{"compound": "CsNaTiBr6", "space_group": "P312", "method": "r²SCAN+rVV10", "in-plane (ab) electron effective mass [m_e]": 6.0, "m_e* along c [m_e]": 35}
{"compound": "CdSnAsP", "space_group": "Cc, No. 9", "method": "r²SCAN+SOC", "remark": "The undoped crystal's own electrons and holes change the coefficient by 10 μV/K or more up to 10¹⁸ per cm³ at 600 K and up to 10¹⁹ at 900 K, and the second set's often at heavier doping and lower temperature too. Those values, of which some even have their sign reversed, hang on the gap, and on giving electrons and holes the same relaxation time. r2SCAN usually makes a gap too narrow. HSE06 gives these bands a gap of 0.74 eV", "intrinsic conductivity normalised by the scattering time τ along the axis of highest σ at 300 K [×10¹⁸ per Ω m s]": 0.00059, "intrinsic conductivity normalised by the scattering time τ along the axis of highest σ at 600 K [×10¹⁸ per Ω m s]": 0.072, "intrinsic conductivity normalised by the scattering time τ along the axis of highest σ at 900 K [×10¹⁸ per Ω m s]": 0.44, "undoped electrical conductivity over relaxation time along the second principal axis at 300 K [×10¹⁸ per Ω m s]": 0.00046, "undoped electrical conductivity over relaxation time along the second principal axis at 600 K [×10¹⁸ per Ω m s]": 0.060, "undoped electrical conductivity over relaxation time along the second principal axis at 900 K [×10¹⁸ per Ω m s]": 0.38}